First-principles data

| Compound | Space group | System | Theory | Remark | Result |
|---|---|---|---|---|---|
| CaO$_{6}$TeTi | P312 | - | r2SCAN | - | largest Pockels coefficient 4.19 pm/V; largest n3r 37.3 pm/V; largest n3r over the permittivity along the field 2.35 pm/V |
| BaNaO$_{6}$Zr$_{2}$ | P4/mmm | on the lattice of NaBaNb2O6 | HSE06 | - | density of states within about 0.2 eV of the Fermi level 0.402 states/eV per atom |
| yttrium oxytungstate | P2$_{1}$2$_{1}$2$_{1}$ | neutral missing Y atom (v$_\text{Y}$), site 4a at 0.09 0.1 0.83, Y-rich | r2SCAN | - | unrelaxed formation energy 16.00 eV; change of net moment 1 μB |
| AgO$_{3}$Pa | R$\bar{3}$c | neutral missing O atom (v$_\text{O}$), O-rich | r2SCAN | - | defect formation energy 4.5 eV |
| glassy HfSiNO (atomic ratio Hf:Si:N:O = 18.2:18.2:18.2:45.5) | - | Sn incorporated on the Si site (Sn$_\text{Si}$), mean over sites | r2SCAN | the same calculation in HSE06 failed its lab check in oxides; a learned potential made the glass | transition level above valence band (+1/0) 0.18 eV; transition level above valence band (0/-1) 2.48 eV; transition level above valence band (-1/-2) 1.58 eV; transition level above valence band (0/-2) 2.03 eV |
| BiI$_{3}$(01$\bar{1}$2)/SiO$_{2}$(101) [P4$_{1}$2$_{1}$2] interface | - | - | r2SCAN+rVV10 | - | shortest distance across 2.08 Å; interface dipole -2.46 eV |
| Fe$_{3}$Ni | Pm$\bar{3}$n | - | PBEsol | - | density 8.371 g/cm³; mean distance to the nearest neighbour 2.305 Å; lattice constant a 4.477 Å; mean distance from the Fe site to its 14 nearest neighbours 2.602 Å |
| 2H-silver gallium oxide | - | - | r2SCAN | - | hole mass (in the ab plane) 1.6 m_e; hole mass (along c) 2.0 m_e |
| GeMn$_{3}$Ti$_{2}$ | P6$_{3}$/mmc | - | r2SCAN | the magnetic order is undecided | net moment 0.2 μB/atom |
| cubic Laves phase HoIr$_{2}$ | - | - | r2SCAN | - | interband ε2 (3 eV) 15; interband ε2 (5 eV) 6.3 |
| AlGa$_{2}$LaPd | I$\bar{4}$m2 | - | r2SCAN | - | bulk modulus 95 GPa |
| TaPd6Te | P4/mmm | - | r2SCAN | - | mean Bader basin volume (Ta) 12.7 Å³; mean Bader basin volume (Pd) 16.0 Å³; mean Bader basin volume (Te) 20.8 Å³ |
| Al$_{2}$Cu$_{8}$Si | C2/m | - | r2SCAN | - | mean Bader charge (Cu) -0.39 e; mean Bader charge (Al) 1.55 e; mean Bader charge (Si) 0.02 e |
| Ga$_{4}$Ni$_{3}$Pt | R3 | - | r2SCAN | metallic, and in good metals electrons carry most of the heat | electronic thermal conductivity by Wiedemann Franz at 300 K 31 W/(m K); bulk over shear modulus 2.52; longitudinal sound speed 4.99 km/s; transverse sound speed 2.54 km/s; mean sound speed 2.85 km/s; Debye temperature 360 K; minimum lattice thermal conductivity 1.0 W/(m K) |
| BaIrO$_{5}$Zn | C2/c | - | r2SCAN | - | gap slope with pressure -5.9 meV/GPa; theoretical gap slope with log volume 0.50 eV; theoretical least direct gap slope with log volume 1.15 eV; log moment slope with log volume 0.64; hydrostatic bulk modulus 84.6 GPa |
| Nb$_{5}$Se$_{3}$Sb | I4/m | disordered solid solution | r2SCAN | - | mean nearest neighbour distances (Nb–Se) 2.70 Å; mean nearest neighbour distances (Nb–Sb) 2.83 Å |